* RhCu4 in R-3m: r2SCAN ΔEf 0.03 eV/atom
* SrCdNi6O8 in Pm-3: PBEsol ΔEf -1.12 eV/atom
* Cs3Co2Cl8 in R-3m: r2SCAN+U+rVV10 ΔEf -1.57 eV/atom
* TiPdPtCu in I-4m2: r2SCAN ΔEf -0.69 eV/atom
* CuAg in Pmmn: PBEsol ΔEf 0.12 eV/atom
* CaCdVO3Te in P1: r2SCAN ΔEf -2.15 eV/atom
* CoPdO2 delafossite: optB88-vdW ΔEf -1.07 eV/atom
* Sr2Cu2ZnO2S2 in I4/mmm: HSE06 ΔEf -1.58 eV/atom